DFT results

Na3Bi2SbSe6 in C2/m by r2SCAN+rVV10 -> E_b (hydrogenic donor) 2.2 meV, hydrogenic donor radius 75.7 angstrom, static dielectric constant for point-charge screening 46.1